1. orthorhombic NbCu [Cmcm, No. 63]: r2SCAN optical dielectric constant (real part, 633 nm) -9.4, imaginary part of the dielectric function at 633 nm 24
2. monoclinic Ti$_7$MnGe$_4$ [C2/m, No. 12], +0.8% (001) biaxial strain: OFR2 DOS within ~0.4 eV of E$_F$ 0.726 states/eV per atom
3. cubic Zr$_6$AuGa [Pm$\bar{3}$, No. 200]: r2SCAN density 8.142 g/cm^3, mean distance to the closest neighbouring atom 2.816 Å, cell length a 5.496 Å, average of the 12 shortest interatomic distances from the Au site 3.069 Å
4. tetragonal BaCdOTe [P4/nmm, No. 129]: HSE06+D3 calculated band gap E$_g$ 0.37 eV
5. rhombohedral In$_6$AlN$_6$Sb [R3m, No. 160]: PBEsol DOS within ~0.4 eV of E$_F$ 0.142 states/eV per atom
6. Ti$_2$AlC(0001) (P6$_3$/mmc) deposited on Sr$_2$ZnN$_2$(110) (I4/mmm): r2SCAN+rVV10 (remark: this method failed a lab check: work of separation) W$_{sep}$ 3.31 J/m2
7. hexagonal OsTc$_7$N$_4$ [P6$_3$/mmc, No. 194]: r2SCAN R(58.4 nm) from TDDFT 31.8 %, R(30.4 nm) from TDDFT 0.45 %, TDDFT absorption depth at 58.4 nm 4.3 nm, TDDFT absorption depth at 30.4 nm 21.3 nm
8. alpha-CTa2 [P-3m1], at 5 GPa: r2SCAN cell length a 3.095 Å, unit cell dimension c 4.920 Å, density 15.22 g/cm^3, mean distance to the closest neighbouring atom 2.181 Å, distance from tantalum to the closest atom in its first coordination shell 2.181 Å, distance from Ta to its farthest first-shell neighbor 2.181 Å; vs observed: CTa2 (P-3m1) at ambient pressure: density = 15 g/cm³; CTa2 (hexagonal, P-3m1) at ambient pressure: a = 3.1, c = 4.93 Å
9. monoclinic Cs$_2$Ge$_2$BrCl$_5$ [Cm, No. 8]: r2SCANh+SOC calculated band gap E$_g$ 3.52 eV
10. Cu6NbVTe8 [P-42m], Cu on Nb's site, in the growth that favours it most: r2SCAN+rVV10 with HSE06 band edges (remark: further charges may be stable) formation energy ΔE$_f$ with the Fermi level at the center of the bandgap 0.98 eV
11. rhombohedral InBN$_2$ [R3m, No. 160]: SCAN volume per atom 10.5 Å³ per atom
12. hexagonal Nb$_4$AlC$_2$As [P$\bar{6}$m2, No. 187]: r2SCAN colour parameter L* 76, a* 1, b* coordinate in CIELAB colour space -2, colour coordinate C* (CIELAB) 2